{"formula": "La₂Cu₇Zn₃", "sg": "P2/m", "xc": "DFT (r2SCAN)", "states at the Fermi level per eV per atom of its element (La 5d)": 1.48, "states at the Fermi level per eV per atom of its element (La 4f)": 0.094, "states at the Fermi level per eV per atom of its element (Cu 3d)": 0.13, "states at the Fermi level per eV per atom of its element (Zn 3d)": 0.013}
{"formula": "Cu₂GeO₃", "sg": "Imm2", "xc": "DFT (r2SCAN)", "states at the Fermi level per eV per atom of its element (Cu 3d)": 0.035, "states at the Fermi level per eV per atom of its element (Ge 4s)": 0.00, "states at the Fermi level per eV per atom of its element (Ge 4p)": 0.00, "states at the Fermi level per eV per atom of its element (O 2p)": 0.010}
{"formula": "Mg₃Rh₂Pt", "sg": "P3̄m1", "xc": "DFT (r2SCAN)", "states at the Fermi level per eV per atom of its element (Rh 4d)": 0.58, "states at the Fermi level per eV per atom of its element (Pt 5d)": 0.19}
{"formula": "RuRhAl₂", "sg": "P4/mmm", "xc": "DFT (r2SCAN)", "states at the Fermi level per eV per atom of its element (Ru 4d)": 0.76, "states at the Fermi level per eV per atom of its element (Rh 4d)": 0.31, "states at the Fermi level per eV per atom of its element (Al 3p)": 0.13}
{"formula": "Hf₂Rh₅Sn", "sg": "Pbam", "xc": "DFT (r2SCAN)", "states at the Fermi level per eV per atom of its element (Hf 5d)": 0.13, "states at the Fermi level per eV per atom of its element (Rh 4d)": 0.57, "states at the Fermi level per eV per atom of its element (Sn 5s)": 0.014, "states at the Fermi level per eV per atom of its element (Sn 5p)": 0.12}
{"formula": "UB₂C", "sg": "R3̄m", "xc": "DFT (r2SCAN)", "states at the Fermi level per eV per atom of its element (U 6d)": 0.14, "states at the Fermi level per eV per atom of its element (U 5f)": 0.82, "states at the Fermi level per eV per atom of its element (B 2p)": 0.041, "states at the Fermi level per eV per atom of its element (C 2p)": 0.035}
{"formula": "La2Pd3Al4Si", "sg": "P-4m2", "xc": "DFT (r2SCAN)", "states at the Fermi level per eV per atom of its element (La 5d)": 1.01, "states at the Fermi level per eV per atom of its element (La 4f)": 0.086, "states at the Fermi level per eV per atom of its element (Pd 4d)": 0.20, "states at the Fermi level per eV per atom of its element (Al 3p)": 0.59, "states at the Fermi level per eV per atom of its element (Si 3p)": 0.21}
{"formula": "ordered Ba₀.₂₅Ca₀.₇₅Zn", "sg": "P4/mmm", "xc": "DFT (r2SCAN)", "states at the Fermi level per eV per atom of its element (Ba 5d)": 1.04, "states at the Fermi level per eV per atom of its element (Ca 3d)": 0.63, "states at the Fermi level per eV per atom of its element (Zn 3d)": 0.005}
{"formula": "BiSbAs", "sg": "Cm", "xc": "r²SCAN+rVV10", "states at the Fermi level per eV per atom of its element (Bi 6s)": 0.010, "states at the Fermi level per eV per atom of its element (Bi 6p)": 0.047, "states at the Fermi level per eV per atom of its element (Sb 5s)": 0.015, "states at the Fermi level per eV per atom of its element (Sb 5p)": 0.058, "states at the Fermi level per eV per atom of its element (As 4s)": 0.012, "states at the Fermi level per eV per atom of its element (As 4p)": 0.053}
{"formula": "Zr4Ir12B15", "sg": "P-1", "xc": "DFT (r2SCAN)", "states at the Fermi level per eV per atom of its element (Zr 4d)": 0.30, "states at the Fermi level per eV per atom of its element (Ir 5d)": 0.20, "states at the Fermi level per eV per atom of its element (B 2p)": 0.093}
{"formula": "La₅Al₄Br₄", "sg": "I4/mcm", "xc": "r²SCAN+rVV10", "states at the Fermi level per eV per atom of its element (La 5d)": 0.90, "states at the Fermi level per eV per atom of its element (La 4f)": 0.097, "states at the Fermi level per eV per atom of its element (Al 3p)": 0.18, "states at the Fermi level per eV per atom of its element (Br 4p)": 0.039}
{"formula": "Li2Ba3TaO6", "sg": "P-3m1", "xc": "DFT (r2SCAN)", "states at the Fermi level per eV per atom of its element (Ba 5d)": 0.22, "states at the Fermi level per eV per atom of its element (Ta 5d)": 0.030, "states at the Fermi level per eV per atom of its element (O 2p)": 0.022}